Calculated properties

barium gallium oxide Ba$_{5}$Ga$_{6}$O$_{14}$ (space group Cmc2$_{1}$, no. 36), temperature: 300
functional: Boltzmann equation in PBEsol
mean width of the phonons, as a share of their frequency, at 300 K by the Boltzmann equation in PBEsol: 3.80 %
share of the lattice thermal conductivity that is tunnelling between modes at 300 K by the Boltzmann equation in PBEsol: 40.48 %